DFT results

Within r2SCAN, NaZnVO₄ (I4̄, #82) is found to have an electrons per atom (filled shells, Zn 3d) of 9.9, a band centre from the valence band top (filled shells, Zn 3d) of -3.99 eV, an electrons per atom (filled shells, V 3d) of 3.0, a band centre from the valence band top (filled shells, V 3d) of -2.89 eV, an electrons per atom (filled shells, O 2p) of 5.0 and a band centre from the valence band top (filled shells, O 2p) of -1.95 eV.

Within r2SCAN, ZrIr6Ga5 (Cmmm) is found to have an electrons per atom (filled shells, Zr 4d) of 2.9, a band centre from the Fermi level (filled shells, Zr 4d) of -3.84 eV, an electrons per atom (filled shells, Ir 5d) of 8.1, a band centre from the Fermi level (filled shells, Ir 5d) of -3.20 eV, an electrons per atom (filled shells, Ga 4s) of 1.0 and a band centre from the Fermi level (filled shells, Ga 4s) of -8.24 eV.

Within r2SCAN, LaCuZn (Pmma) is found to have an electrons per atom (filled shells, La 5d) of 2.6, a band centre from the Fermi level (filled shells, La 5d) of -2.06 eV, an electrons per atom (filled shells, La 4f) of 0.2, a band centre from the Fermi level (filled shells, La 4f) of -1.47 eV, an electrons per atom (filled shells, Cu 3d) of 9.7 and a band centre from the Fermi level (filled shells, Cu 3d) of -3.21 eV.

Within r2SCAN, Na4P4O12·4H2O (P-1) is found to have an electrons per atom (filled shells, H 1s) of 0.4, a band centre from the valence band top (filled shells, H 1s) of -5.84 eV, an electrons per atom (filled shells, P 3p) of 1.2, a band centre from the valence band top (filled shells, P 3p) of -5.25 eV, an electrons per atom (filled shells, O 2p) of 5.0 and a band centre from the valence band top (filled shells, O 2p) of -2.50 eV.

Within r2SCAN, LiSrScS₃ (P2₁/m, #11) is found to have an electrons per atom (filled shells, Sc 3d) of 1.6, an electrons per atom (filled shells, S 3p) of 5.1 and a band centre from the valence band top (filled shells, S 3p) of -1.87 eV.

Pb₄GaSb₃O₁₃ (R3m, #160) was studied in r2SCAN, where its electrons per atom (filled shells, O 2p) equals 5.0 and its band centre from the valence band top (filled shells, O 2p) equals -2.72 eV.

Within r2SCAN, Nb₃CuC (Cmcm, #63) is found to have an electrons per atom (filled shells, Nb 4d) of 4.2, a band centre from the Fermi level (filled shells, Nb 4d) of -2.50 eV, an electrons per atom (filled shells, Cu 3d) of 9.6, a band centre from the Fermi level (filled shells, Cu 3d) of -3.55 eV, an electrons per atom (filled shells, C 2p) of 3.2 and a band centre from the Fermi level (filled shells, C 2p) of -4.26 eV.

Within r2SCAN+rVV10, C₁₀H₈Cl₃NOS (P1̄, #2) is found to have an electrons per atom (filled shells, N 2p) of 3.4, a band centre from the valence band top (filled shells, N 2p) of -5.64 eV, an electrons per atom (filled shells, S 3p) of 4.0, a band centre from the valence band top (filled shells, S 3p) of -2.22 eV, an electrons per atom (filled shells, Cl 3p) of 5.0 and a band centre from the valence band top (filled shells, Cl 3p) of -3.32 eV.

RbAcF₄ (P4/mmm, #123) was studied in r2SCAN, where its electrons per atom (filled shells, Rb 4p) equals 6.0, its band centre from the valence band top (filled shells, Rb 4p) equals -6.44 eV, its electrons per atom (filled shells, Ac 6d) equals 0.8, its band centre from the valence band top (filled shells, Ac 6d) equals -1.52 eV, its electrons per atom (filled shells, Ac 5f) equals 0.4 and its band centre from the valence band top (filled shells, Ac 5f) equals -0.91 eV.

Rb₃CePu₂O₉ (Cm, #8) was studied in r2SCAN+U, where its electrons per atom (filled shells, Rb 4p) equals 5.9, its band centre from the valence band top (filled shells, Rb 4p) equals -9.39 eV, its electrons per atom (filled shells, Ce 5d) equals 1.5, its band centre from the valence band top (filled shells, Ce 5d) equals -2.71 eV, its electrons per atom (filled shells, Ce 4f) equals 0.9 and its band centre from the valence band top (filled shells, Ce 4f) equals -1.60 eV.

Within r2SCAN, CuAu₄Zn₄ (I4/mmm, #139) is found to have an electrons per atom (filled shells, Cu 3d) of 9.8, a band centre from the Fermi level (filled shells, Cu 3d) of -3.06 eV, an electrons per atom (filled shells, Au 5d) of 9.8, a band centre from the Fermi level (filled shells, Au 5d) of -5.04 eV, an electrons per atom (filled shells, Zn 3d) of 10 and a band centre from the Fermi level (filled shells, Zn 3d) of -7.90 eV.

CaCu₂In₃ (P6/mmm, #191) was studied in r2SCAN, where its electrons per atom (filled shells, Cu 3d) equals 9.8, its band centre from the Fermi level (filled shells, Cu 3d) equals -3.27 eV, its electrons per atom (filled shells, In 5s) equals 1.1, its band centre from the Fermi level (filled shells, In 5s) equals -6.12 eV, its electrons per atom (filled shells, In 5p) equals 2.7 and its band centre from the Fermi level (filled shells, In 5p) equals -3.16 eV.